{"formula": "CdHg2Te3", "sg": "I-4m2", "xc": "r2SCAN", "remark": "without LO-TO splitting", "top zone-centre optical mode [cm⁻¹]": 142}
{"formula": "Hf6 Nb1 Zn5", "sg": "Immm", "xc": "r2SCAN", "Drude plasma frequency [eV]": 2.61, "rms electron group velocity at EF [×10⁵ m/s]": 2.49, "ρ0 × λ [×10⁻¹⁶ Ω m²]": 18.9, "lowest Drude plasma frequency [eV]": 2.37, "max. plasma freq. [eV]": 2.78, "best-axis ρλ [×10⁻¹⁶ Ω m²]": 17.3}
{"formula": "NiSn2F6", "sg": "P-3", "xc": "r2SCAN+U+rVV10", "per-axis rms displacement of Ni atoms from equilibrium at 298 K [Å]": 0.110, "per-axis rms displacement of Sn atoms from equilibrium at 298 K [Å]": 0.132, "per-axis rms displacement of F atoms from equilibrium at 298 K [Å]": 0.135}
{"formula": "Ag2 O4 Ru1", "sg": "Pnma", "xc": "HSE06", "magnitude of the largest Ru magnetic moment within atomic spheres [μ_B]": 0.83, "magnitude of the largest O magnetic moment within atomic spheres [μ_B]": 0.21}